| Formula | Symmetry | Functional | Remark | Result |
|---|---|---|---|---|
| Zn₄SbB₃O₁₀ | No. 8 | PET-MAD-S 1.6 (machine-learned potential) | - | cell volume 396.5 Å³; number of formula units Z 2 |
| Sn₂Cr₅V | No. 115 | r²SCAN | - | cell volume (8 atoms) 109.2 Å³ |
| ZrSiSe | No. 129 | MACE-MPA-0 (machine-learned potential) | - | cell volume (Z = 2) 111.4 Å³; volume per atom 18.57 Å³ |
| TlIrHfMg | No. 216 | LDA | - | cell volume 277.2 Å³; number of formula units Z 4 |
| SnCu₃ | No. 59 | MACE-MPA-0 (machine-learned potential) | - | cell volume (Z = 2) 115.4 Å³ |
| B3 MgSe | - | PET-OMat-S (machine-learned potential) | - | cell volume 215.9 Å³; number of atoms in the cell 8 |
| CsBI₄ | No. 216 | r²SCAN+rVV10 | - | cell volume (24 atoms) 1245 Å³; volume per atom 51.86 Å³ |
| NiCu₂SiO₄ | No. 10 | PET-OMat-S (machine-learned potential) | - | cell volume 82.58 Å³; number of formula units Z 1; volume per atom 10.32 Å³ |
| Ca8Mg5Zn | Cmmm | GGA-PBEsol | - | cell volume 869.7 Å³; number of formula units Z 2 |
| CdBiF₆ | No. 84 | r²SCAN | - | cell volume 213.8 Å³; number of atoms in the cell 16; volume per atom 13.36 Å³ |
| Ga₂Al₂N₂PAs | No. 42 | SG4 | - | cell volume (Z = 4) 493.3 Å³ |
| AlW₂VC₂ | No. 194 | PET-OMat-S (machine-learned potential) | - | cell volume (Z = 2) 142.8 Å³ |
| InAgTe₂ | No. 160 | PET-OMAD-S (machine-learned potential) | - | cell volume (hexagonal axes, Z = 3) 399.7 Å³ |
| powellite (MoCaO₄) | - | revPBE+D3 | - | cell volume 316.1 Å³; number of formula units Z 4; volume per atom 13.17 Å³ |
| Ga₈Be₃GeSi₂B₂As₁₆ | No. 1 | r²SCAN | - | cell volume (Z = 1) 642.6 Å³ |
| ZrNbCN | P4/mmm | GGA-PBEsol | - | cell volume (Z = 1) 45.72 Å³; volume per atom 11.43 Å³ |
| Ni₃Pt₃Fe₂ | No. 65 | GGA-PBE | - | cell volume (16 atoms) 210.3 Å³ |
| Pd₂Rh₂SrBa₄Ge₄H₅F | No. 44 | GGA-PBEsol | - | cell volume (Z = 2) 741.4 Å³ |
| C₁₃H₁₁Br₂N₂Sb | No. 8 | PET-MAD-S 1.6 (machine-learned potential) | - | cell volume 765.1 Å³; number of atoms in the cell 58 |
| CoPrSi | No. 129 | r²SCAN | doubtful | cell volume (Z = 2) 116.4 Å³; volume per atom 19.41 Å³ |
| Ga₂BP₃ | No. 36 | GGA-PBEsol | - | cell volume 402.1 Å³; number of atoms in the cell 24 |
| NiAsSe | No. 31 | LDA | - | cell volume 97.50 Å³; number of formula units Z 2 |
| Al₃Fe₄ | No. 12 | r²SCAN | - | cell volume 349.2 Å³; number of atoms in the cell 28 |
| C₉H₁₁FN₂O₃ | No. 2 | r²SCAN+rVV10 | - | cell volume (52 atoms) 444.1 Å³; volume per atom 8.540 Å³ |